Calculated properties

## EuMgSc2O5 (space group #63)
GGA-PBE results
unit cell volume: 434.5 Å³
number of formula units Z: 4
volume per atom: 12.07 Å³

## TiFeCoSi (space group #216)
MACE-MPA-0 (machine-learned potential) results
unit cell volume: 183.1 Å³
number of atoms in the cell: 16

## Sn2HfGe3Se12 (space group #1)
r²SCAN results
unit-cell volume (18 atoms): 537.2 Å³

## Mo13P3N12 (space group #189)
r2SCAN+rVV10 results
unit cell volume: 316.7 Å³
number of atoms in the cell: 28
volume per atom: 11.31 Å³

## InGa (space group #65)
r²SCAN results
cell volume: 88.76 Å³
number of formula units Z: 2

## La2ZrO5 (space group Pnma)
r²SCAN results
unit-cell volume: 528.3 Å³
number of atoms in the cell: 32

## plutonium triiodide (space group #63)
r2SCAN+D3(BJ) results
unit cell volume: 600.1 Å³
number of atoms in the cell: 16
volume per atom: 37.51 Å³

## Zr2InN (space group #160)
GGA-PBEsol results
unit-cell volume (hexagonal axes): 204.6 Å³
number of atoms in the cell: 12

## HfTiMoN3 (space group Pm)
r²SCAN results
volume of the unit cell: 126.3 Å³
number of formula units Z: 2
volume per atom: 10.52 Å³

## CuCrTiO4 (space group #20)
r2SCAN+U results
volume of the conventional unit cell: 293.4 Å³
number of formula units Z: 4
volume per atom: 10.48 Å³

## LiScPtSn (space group #216)
TPSS results
cell volume V: 273.7 Å³
number of atoms in the cell: 16

## NbV2SiC4 (space group #156)
r²SCAN results
cell volume: 94.12 Å³
number of formula units Z: 1

## VTiSi2 (space group Pmmm)
PET-MAD-S 1.6 (machine-learned potential) results
cell volume (Z = 1): 54.30 Å³

## YRuB2 (space group Pnma)
r2SCAN+rVV10 results
unit-cell volume: 197.6 Å³
number of atoms in the cell: 16

## InScAl2O6 (space group #14)
SevenNet-0 (machine-learned potential) results
unit cell volume (Z = 2): 224.5 Å³

## AgHS (space group #39)
PET-OMAD-S+D3(BJ) (machine-learned potential) results
cell volume V (12 atoms): 199.4 Å³